Q: What does r2SCAN+rVV10 give for Rb2LiLaI6 (I4/m)?
A: The net magnetic moment is 0.00 μB/atom.

Task: estimate the HSE06 result for BeZnGeS₄ (I-4, #82).
Answer: calculated band gap 3.55 eV